First-principles data

NbMoB3 in No. 63 by GGA-PBE => unit cell volume 194.6 Å³, number of atoms in the cell 20
La2GeSi2 in Cmcm by r²SCAN+rVV10 => unit-cell volume (Z = 4) 472.6 Å³, volume per atom 23.63 Å³
Cs3TlPoS in No. 2 by optB86b-vdW => cell volume 514.9 Å³, number of formula units Z 2, volume per atom 42.91 Å³
Mo2ZnN in P63/mmc by r2SCAN meta-GGA => conventional cell volume 100.6 Å³, number of formula units Z 2, volume per atom 12.58 Å³
BeCdSe2 in No. 122 by PET-OMat-S (machine-learned potential) => unit-cell volume (Z = 4) 362.8 Å³
CrPt2Pd in No. 123 by HSE03 => unit cell volume (4 atoms) 59.55 Å³
Co8AsP3 in No. 6 by GGA-PBEsol => unit cell volume (12 atoms) 126.4 Å³, volume per atom 10.53 Å³
FeSb2 in No. 58 by MACE-MPA-0 (machine-learned potential) => cell volume (Z = 2) 121.1 Å³